{"formula": "Tm2Si2O7", "sg": "C2/m", "xc": "r2SCAN+rVV10", "unit cell volume (Z = 2) [Å³]": 274.6}
{"formula": "rock-salt TaC", "sg": "Fm-3m", "xc": "rVV10", "unit cell volume (Z = 4) [Å³]": 91.07, "volume per atom [Å³]": 11.38}
{"formula": "ZrV₂CuN", "sg": "P4/mmm", "xc": "mBEEF", "unit cell volume [Å³]": 66.97, "number of atoms in the cell": 5}
{"formula": "Ge₂BiSbTe₅", "sg": "Cm", "xc": "PBEsol", "unit cell volume [Å³]": 549.3, "number of atoms in the cell": 18, "volume per atom [Å³]": 30.51}
{"formula": "Ni₉InSn₂", "sg": "P4/mmm", "xc": "PBEsol", "unit cell volume [Å³]": 149.4, "number of formula units Z": 1}
{"formula": "Y₃ScSe₆", "sg": "R3̄", "xc": "r2SCAN+rVV10", "unit cell volume (hexagonal axes, Z = 6) [Å³]": 1659, "volume per atom [Å³]": 27.65}
{"formula": "ZrPd₂Au", "sg": "I4/mmm", "xc": "r2SCAN+SOC", "unit cell volume [Å³]": 133.4, "number of atoms in the cell": 8}
{"formula": "K2LiRhH6", "sg": "P-3m1", "xc": "r2SCAN+rVV10", "unit cell volume [Å³]": 134.4, "number of atoms in the cell": 10, "volume per atom [Å³]": 13.44}
{"formula": "Ni2MnIn", "sg": "Fm-3m", "xc": "r2SCAN", "unit cell volume [Å³]": 220.0, "number of atoms in the cell": 16}
{"formula": "Rb₃Ac₂ScTe₆", "sg": "C2/m", "xc": "r2SCAN+rVV10", "unit cell volume (24 atoms) [Å³]": 958.1}
{"formula": "MgTe", "sg": "P4₂/mnm", "xc": "HSE06", "unit cell volume (8 atoms) [Å³]": 281.3}
{"formula": "ordered In₀.₇₅Ga₀.₂₅P₀.₅As₀.₅", "sg": "Cmm2", "xc": "PBEsol", "unit cell volume (16 atoms) [Å³]": 405.1, "volume per atom [Å³]": 25.32}
{"formula": "AuCu₃", "sg": "R3̄m", "xc": "PET-OMat-S (machine-learned potential)", "unit cell volume (hexagonal axes, Z = 3) [Å³]": 164.5}
{"formula": "ScBi₂FeO₆", "sg": "R3", "xc": "PBE", "unit cell volume (hexagonal axes, 30 atoms) [Å³]": 409.7}
{"formula": "Na₄Si₂As₂O₃", "sg": "P321", "xc": "r2SCAN", "unit cell volume [Å³]": 202.2, "number of atoms in the cell": 11, "volume per atom [Å³]": 18.38}
{"formula": "BaTiF₆", "sg": "R3̄m", "xc": "r2SCAN", "unit cell volume (hexagonal axes, Z = 3) [Å³]": 343.2}